DFT results

Calculations on the interface of Ge with Si0.5Ge0.40625Sn0.09375 on Ge(001) with HSE06 + spin-orbit coupling yield a hole barrier from the first layer into the second of 0.255 eV, a calculated first layer's gap of 0.716 eV and a calculated second layer's gap of 0.768 eV.
With HSE06 + spin-orbit coupling, we obtain for AlSb/Zn0.9375Cd0.0625Te on AlSb(110) a hole barrier from the first layer into the second of 0.384 eV, a calculated first layer's gap of 1.543 eV and a calculated second layer's gap of 1.820 eV.
Calculations on β-Al1.5Ga0.5O3/β-Al0.25Ga1.75O3 on β-Al1.25Ga0.75O3(001) with a dielectric-dependent hybrid + spin-orbit coupling (remark: this method failed a lab check: barrier for holes) yield a hole barrier from the first layer into the second of -0.253 eV.
With HSE06 + spin-orbit coupling, we obtain for Zn0.1875Cd0.8125Se/InP on InP(110) a hole barrier from the first layer into the second of -0.287 eV, a calculated first layer's gap of 1.460 eV and a calculated second layer's gap of 1.384 eV.
With a dielectric-dependent hybrid + spin-orbit coupling, we obtain for the interface of β-Al1.25In0.25Ga0.5O3 with β-(AlxGa1−x)2O3 (x = 0.25) on β-Ga2O3(001) (remark: this method failed a lab check: barrier for holes) a hole barrier from the first layer into the second of -0.248 eV.
With a dielectric-dependent hybrid + spin-orbit coupling, we obtain for the interface of BiScO3 with LaxY1−xLuO3 (x = 0.5) on BiScO3(001) a hole barrier from the first layer into the second of 0.391 eV, a calculated first layer's gap of 3.488 eV and a calculated second layer's gap of 6.431 eV.
With a dielectric-dependent hybrid + spin-orbit coupling, we obtain for the interface of LaScO3 with SrZrO3 on LaScO3(001) a hole barrier from the first layer into the second of 0.536 eV, a calculated first layer's gap of 6.168 eV and a calculated second layer's gap of 5.902 eV.
With a dielectric-dependent hybrid + spin-orbit coupling, we obtain for the interface of β-Al1.25In0.25Ga0.5O3 with β-AlGaO3 on β-Ga2O3(−201) (remark: this method failed a lab check: barrier for holes) a hole barrier from the first layer into the second of 0.0657 eV.
Calculations on Ge0.9375Sn0.0625/In0.375Al0.625P0.8125Sb0.1875 on GaAs(110) with HSE06 + spin-orbit coupling yield a hole barrier from the first layer into the second of 0.943 eV, a calculated first layer's gap of 0.483 eV and a calculated second layer's gap of 1.529 eV.
Calculations on SrTiO3/NaSbO3 on LaAl0.75Ga0.25O3(001) with a dielectric-dependent hybrid + spin-orbit coupling yield a hole barrier from the first layer into the second of 1.20 eV, a calculated first layer's gap of 3.66 eV and a calculated second layer's gap of 3.94 eV.
Calculations on β-Al1.5Ga0.5O3/β-Ga2O3 on β-Al0.5Ga1.5O3(010) with a dielectric-dependent hybrid + spin-orbit coupling (remark: this method failed a lab check: barrier for holes) yield a hole barrier from the first layer into the second of -0.135 eV.
With a dielectric-dependent hybrid + spin-orbit coupling, we obtain for the interface of SrTiO3 with PbHfxTi1−xO3 (x = 0.5) on SrTiO3(001) a hole barrier from the first layer into the second of -0.888 eV, a calculated first layer's gap of 3.447 eV and a calculated second layer's gap of 3.064 eV.